Simulation summary

Compound & Symmetry & Functional & Remark & Mixing energy relative to Rb and W in the Im-3m structure [meV atom⁻¹] \\
\hline
cubic WRb$_3$ & Fm-3m & r2SCAN & doubtful: it includes the strain energy of another functional's geometry & 2078 \\